At the r²SCAN level, CaZnGeO4 in Cmcm shows a ratio of bulk to shear moduli (K/G) of 2.94, a speed of sound (longitudinal) of 6.24 km/s, a transverse acoustic velocity of 3.02 km/s, a mean sound speed of 3.39 km/s, a θ_D of 432 K and a minimum phonon thermal conductivity of 1.2 W/(m·K).
At the HSE06 + SOC level, valence-band holes in Hg₄Te₃Se in Pmn2₁ shows a Seebeck coefficient at 900 K and a carrier concentration of 1e+18 cm⁻³ of -67 μV/K, a Seebeck coefficient at 900 K and a carrier concentration of 1e+19 cm⁻³ of -18 μV/K, a Seebeck coefficient at 900 K and a carrier concentration of 1e+20 cm⁻³ of 168 μV/K and a Seebeck coefficient at 900 K and a carrier concentration of 1e+21 cm⁻³ of 69 μV/K.
According to r²SCAN, Mg₃LaP₃ in R3̄ has an electron effective mass of 0.61 mₑ.
According to r²SCAN, Al₃GaAg₃ in P6₃/m has an imaginary part of the dielectric constant due to interband transitions at 0.5 eV of 191, an imaginary part of the dielectric constant due to interband transitions at 0.75 eV of 122, an imaginary part of the dielectric constant due to interband transitions at 1 eV of 69, an imaginary part of the dielectric constant due to interband transitions at 1.25 eV of 50, an imaginary part of the dielectric constant due to interband transitions at 1.5 eV of 42 and an imaginary part of the dielectric constant due to interband transitions at 2 eV of 23.
At the r²SCAN level, Al₃CuPd in Cmcm shows a net magnetization of 0.00 μB/atom.
According to r²SCAN, the (011) surface of Co4Ni3 in Immm (ending in half a plane of Ni over Ni and Co) has a surface relaxation Δz of the outer Ni atoms (relative to the slab center, outward positive) of -0.16 Å.
At the r²SCAN level, Rh₃Si in Pnma shows a V_zz at the Si nucleus of 3.74 ×10²¹ V/m² and an EFG asymmetry parameter η at the Si site of 0.15.
According to r²SCAN+SOC, CuLiPd₆Pt₄ in I4/mmm has a volume of 14.4 Å³ per atom.
At the r²SCAN level, Cr₃K₂O₁₀ in P2₁/c shows a number of electrons in occupied 3p states per K atom of 6.0, a barycentre of the filled part of the K 3p band referenced to the valence band edge E_v of -10.68 eV, a number of electrons in occupied 3d states per Cr atom of 3.9, a barycentre of the filled part of the Cr 3d band referenced to the valence band edge E_v of -3.68 eV, a number of electrons in occupied 2p states per O atom of 4.6 and a barycentre of the filled part of the O 2p band referenced to the valence band edge E_v of -2.19 eV.
At the r²SCAN level, WAl₂O₆ in P321 shows a volume of 9.5 Å³ per atom.
According to r²SCAN+rVV10, AuBiO₃ in Pnma has an elastic modulus c44 of 55.9 GPa, an elastic modulus c55 of 9.3 GPa and an elastic modulus c66 of 28.1 GPa.
According to r²SCAN+rVV10, C₆O₃N₆ in P6₃/m (remark: without LO-TO splitting) has a top zone-centre optical mode of 2259 cm-1.
At the r²SCAN level, TiI₄O₁₂ in P1̄ shows a shortest I–O distance of 1.77 Å and a shortest Ti–O distance of 1.92 Å.
At the r²SCAN with HSE06 band edges level, the point defect Cl_O in calcio-olivine (Ca₂SiO₄) (Wyckoff 8d, x = 0.16, y = 0.56, z = 0.3) shows a ZPL energy for hole capture by the -1 charge state of 4.55 eV, a d_FC (hole capture, initial charge state -1) of 1.47 eV, a ⟨ħω⟩ (h⁺ capture, initial q = -1) of 67 meV, a lower-bound Huang-Rhys factor for capture of a hole by the defect with charge -1 of 22.0, a classical barrier for nonradiative hole capture in charge state -1 of 1.62 eV and an emission peak energy for radiative hole capture in charge state -1 of 3.09 eV.
At the r²SCAN+rVV10 level, B1 HoTe shows a shortest Ho–Te distance of 3.04 Å.
According to r²SCAN+rVV10, VNi₂Te₂Se in P2₁/m has a Bader volume averaged over Ni sites of 12.5 Å³, a Bader volume averaged over V sites of 10.5 Å³, a Bader volume averaged over Te sites of 31.4 Å³ and a Bader volume averaged over Se sites of 29.7 Å³.